First-principles data

alpha-Tb₂S₃, at a temperature of 600 K | r²SCAN | lattice thermal conductivity within one 100 nm grain (a) 0.99 W/(m K) | lattice thermal conductivity within one 100 nm grain (b) 1.7 W/(m K) | lattice thermal conductivity within one 100 nm grain (c) 0.86 W/(m K)